DFT results

Compound, Symmetry, Method, Result
TaPt2S3Te2Se, Cm, HSE06+D3(BJ), unit cell volume (18 atoms) 361.4 Å³
VMoS3Te, "P3m1, #156", HSE06+D3(BJ), unit cell volume (Z = 1) 107.9 Å³
La5Si3, I4/mcm, GGA-PBE, unit cell volume (32 atoms) 893.4 Å³
Ga2ZnCu2Se2S3, "Cm, #8", DFT-LDA, unit cell volume 384.7 Å³; number of formula units Z 2
Fe2HfLa, "Pmm2, #25", r²SCAN, unit cell volume (Z = 12) 969.6 Å³
K2BaAu4, R-3m, r²SCAN+rVV10, "unit cell volume (hexagonal axes, 21 atoms) 730.8 Å³; volume per atom 34.80 Å³"
RbNaCdTe2, I-4m2, r²SCAN+rVV10, unit cell volume (10 atoms) 340.7 Å³
ZnBeO2, "I-42d, #122", GGA-PBE, unit cell volume 148.8 Å³; number of formula units Z 4
CuSrSbSeS2, "Pmn2_1, #31", r²SCAN+rVV10, unit cell volume 571.0 Å³; number of atoms in the cell 24; volume per atom 23.79 Å³
TaSe5, "Cmcm, #63", r²SCAN+D3(BJ), unit cell volume (24 atoms) 593.1 Å³
CeHCl5, "C2/c, #15", r²SCAN+rVV10, unit cell volume (Z = 4) 734.4 Å³
zinc-blende SiGe, F-43m, DFT-LDA, unit cell volume 168.8 Å³; number of formula units Z 4; volume per atom 21.10 Å³
half-Heusler PtScSb, "F-43m, #216", r²SCAN, unit cell volume 256.3 Å³; number of atoms in the cell 12
AuCs2PCl6, "P4/mmm, #123", GGA-PBEsol, unit cell volume 265.2 Å³; number of atoms in the cell 10
InHf3Zr2N4, Cm, PET-MAD-S 1.6 (machine-learned potential), unit cell volume (20 atoms) 291.1 Å³
Tb5Sb3, "P6_3/mcm, #193", r²SCAN+rVV10, unit cell volume (Z = 2) 436.8 Å³
BrF3, "Cmc2_1, #36", HSE06+D3(BJ), unit cell volume (Z = 4) 268.8 Å³
B2 InPd, -, revPBE, unit cell volume (2 atoms) 36.92 Å³
tetragonal TiBaO3, "P4mm, #99", vdW-DF2, unit cell volume 70.95 Å³; number of atoms in the cell 5
Sn2In7, "P-31m, #162", r²SCAN, unit cell volume 239.6 Å³; number of atoms in the cell 9; volume per atom 26.62 Å³
In2Sr2S5, "P-3m1, #164", rev-vdW-DF2, unit cell volume (9 atoms) 244.5 Å³; volume per atom 27.17 Å³
AlIrRuTa, "Pmmm, #47", SOGGA, unit cell volume (Z = 1) 58.24 Å³
Li2SbNbO6, "Amm2, #38", GGA-PBE, unit cell volume (20 atoms) 292.9 Å³
SnTaSe4, "P-3m1, #164", PBE+D3(BJ), unit cell volume (Z = 1) 140.0 Å³; volume per atom 23.33 Å³
RuB, "P6_3/mmc, #194", mBEEF, unit cell volume 39.75 Å³; number of atoms in the cell 4
Sn2WO7, P21, r²SCAN+rVV10, unit cell volume (80 atoms) 963.2 Å³; volume per atom 12.04 Å³
Mg3ZnN, Pm-3m, GGA-PBE, unit cell volume (5 atoms) 78.89 Å³
W2VN3, "P-62c, #190", r²SCAN, unit cell volume (Z = 2) 116.4 Å³; volume per atom 9.700 Å³
SrAuSi3, I4mm, vdW-DF2, unit cell volume 216.4 Å³; number of atoms in the cell 10
K2TeS2, "Imm2, #44", r²SCAN, unit cell volume 296.3 Å³; number of formula units Z 2
Zn2HgCdS4, "I-42m, #121", GGA-PBEsol, unit cell volume 350.9 Å³; number of formula units Z 2
Cu8Mo, "I4/mmm, #139", SevenNet-0 (machine-learned potential), unit cell volume 224.1 Å³; number of formula units Z 2